DFT results

Within DFT-r2SCAN, KInMo2O8 (space group Pnma) (remark: elastically unstable) is found to have an elastic stiffness constant C44 of -0.5 GPa, an elastic stiffness constant C55 of 29.5 GPa and an elastic stiffness constant C66 of 30.4 GPa. Within r²SCAN+U, Mg3Mn5O4(BO3)4 (space group P1) is found to have an average QTAIM charge of Mg of 1.77 e, an average QTAIM charge of Mn of 1.79 e, an average QTAIM charge of B of 2.41 e and an average QTAIM charge of O of -1.49 e.